First-principles data

Formula; Space group; Theory; Result
Pd₂CuZn₈; #2; r2SCAN; (ρλ)_max (worst transport axis) 12.1 ×10⁻¹⁶ Ω m²
BaCa2Ag2; Cmc21; r2SCAN; (ρλ)_max (worst transport axis) 32.0 ×10⁻¹⁶ Ω m²
CaAg₄P₂; #166; r2SCAN; (ρλ)_max (worst transport axis) 139 ×10⁻¹⁶ Ω m²
La₂FeSi₃; #69; r2SCAN; (ρλ)_max (worst transport axis) 123 ×10⁻¹⁶ Ω m²
Ca₂AgGe₂; #12; r2SCAN; (ρλ)_max (worst transport axis) 50.9 ×10⁻¹⁶ Ω m²
ZrGa₂Al₆; #12; r2SCAN; (ρλ)_max (worst transport axis) 19.3 ×10⁻¹⁶ Ω m²
CrB; #62; r2SCAN; (ρλ)_max (worst transport axis) 15.0 ×10⁻¹⁶ Ω m²
La₂AgAu₄Al₃; #115; r2SCAN; (ρλ)_max (worst transport axis) 33.5 ×10⁻¹⁶ Ω m²
Pt₃CuBe₂; #123; r2SCAN; (ρλ)_max (worst transport axis) 12.0 ×10⁻¹⁶ Ω m²
Mn₅Ga₃; #65; r2SCAN; (ρλ)_max (worst transport axis) 26.1 ×10⁻¹⁶ Ω m²
Ti₂FeGa; #123; r2SCAN; (ρλ)_max (worst transport axis) 46.7 ×10⁻¹⁶ Ω m²
ordered CaMg₀.₅Zn₁.₅Ge₂; #115; r2SCAN; (ρλ)_max (worst transport axis) 150 ×10⁻¹⁶ Ω m²
La₅CoPb₃; #193; r2SCAN; "(ρλ)_max (worst transport axis) 92.6 ×10⁻¹⁶ Ω m²; spin polarisation of the current -63 %"
Ti2Cu4GaAl; P4/mmm; r2SCAN; (ρλ)_max (worst transport axis) 12.9 ×10⁻¹⁶ Ω m²
Sr₄PtZn₃; #25; r2SCAN; (ρλ)_max (worst transport axis) 39.2 ×10⁻¹⁶ Ω m²
FeCoRh₄; #123; r2SCAN; (ρλ)_max (worst transport axis) 26.0 ×10⁻¹⁶ Ω m²